Computed values

At the r2SCAN level, TiW7 (P4/mmm) shows a superconducting temperature at other mu star (0.10) of 0.00 K and a superconducting temperature at other mu star (0.16) of 0.00 K.
At the r2SCAN level, RhC6N6H3 (P-31m) (under biaxial strain of +1.2% in the (0001) plane) shows a mean electron mass of 2.01 m_e.
According to r2SCAN, EuBi2O4I (P4/mmm) (at 300 K) has a median speed (heat carriers along the worst direction) of 1.5 km/s and a median lifetime (heat carriers along the worst direction) of 40 ps.
At the GW (G₀W₀@HSE06) level, orthorhombic calcium metagermanate perovskite (biaxially strained by -2.25% in the (100) plane, cell otherwise fixed) shows a calculated band gap of 5.7 eV.
At the r2SCAN level, the (001) NdPd2Sn2 surface (P4/nmm) shows a surface energy of 1.2 J/m2.
At the r2SCAN level, Ti9Re7Ni2 (Cmmm) shows a volume of 15 Å³/atom.
According to PBEsol+DMFT, manganese disulfide (P-3m1) (under biaxial strain of +3.6% in the (0001) plane) has a largest lasting moment of a d shell in the paramagnet of 2.962 μB and a largest instantaneous moment of a d shell of 3.228 μB.
At the r2SCAN level, TiFe4Al8 (I4/mmm) shows a unscreened plasma energy of free electrons of 3.57 eV, a least unscreened plasma energy over polarisations of 2.74 eV, a lowest plasmon of 18.36 eV, a sunlight absorbed by an opaque piece of 45 %, a daylight through a 10 nm film of 29 % and a width of hyperbolic range of 0.00 eV.